Simulation summary

LaH2 [P3m1] / r2SCAN+rVV10 / D_calc: 5.26 g cm⁻³ / decomposition energy (negative if stable): 33 meV per atom / cohesive energy: 3.69 eV per atom / density of states at the Fermi energy: 0.26 per eV per atom; vs experimental value: LaH2 (fcc, Fm-3m): density 5.14 g/cm³
corundum-type Co2O3 / r2SCAN+U+rVV10 / D_calc: 6.54 g cm⁻³ / decomposition energy (negative if stable): 32 meV per atom; vs experimental value: Co2O3 (phase not stated): density 5.18 g/cm³ (given as specific gravity)
Ta-Mn compound TaMn [#221] / r²SCAN / D_calc: 13.87 g cm⁻³ / decomposition energy (negative if stable): -56 meV per atom / cohesive energy: 5.72 eV per atom / density of states at the Fermi energy: 0.22 per eV per atom
Ga2B3P5O20 [#5] / r²SCAN / D_calc: 2.97 g cm⁻³ / decomposition energy (negative if stable): 13 meV per atom / cohesive energy: 5.67 eV per atom
sarcopside-type Ni3(PO4)2 / r2SCAN+U / D_calc: 4.38 g cm⁻³ / decomposition energy (negative if stable): -31 meV per atom
TlAl2SbO6 [P-3] / r2SCAN+rVV10 / D_calc: 5.82 g cm⁻³ / decomposition energy (negative if stable): 155 meV per atom / cohesive energy: 5.22 eV per atom
KAgF3 [R-3c] / r²SCAN / D_calc: 4.27 g cm⁻³ / decomposition energy (negative if stable): -24 meV per atom / cohesive energy: 3.31 eV per atom / density of states at the Fermi energy: 0.29 per eV per atom
barium silver antimonide (BaAgSb) [#194] / r2SCAN+rVV10 / D_calc: 6.52 g cm⁻³ / decomposition energy (negative if stable): -107 meV per atom / cohesive energy: 3.66 eV per atom
rubidium tin arsenide (RbSnAs) [#186] / GGA-PBEsol / D_calc: 4.707 g cm⁻³ / mean distance to the closest neighbouring atom: 2.947 Å / cell length a: 4.151 Å / c: 13.20 Å / avg. NN distance at the Rb site (6 neighbors): 3.573 Å
lithium copper sulfide (Li5Cu3S4) [#215] / r²SCAN / D_calc: 3.41 g cm⁻³ / decomposition energy (negative if stable): 25 meV per atom / cohesive energy: 3.62 eV per atom
Tl3NbTe4 [I-43m] / r²SCAN / D_calc: 6.84 g cm⁻³ / decomposition energy (negative if stable): 0 meV per atom / cohesive energy: 3.14 eV per atom
WICl [P-1] / r2SCAN+rVV10 / D_calc: 6.92 g cm⁻³ / decomposition energy (negative if stable): 50 meV per atom / cohesive energy: 4.28 eV per atom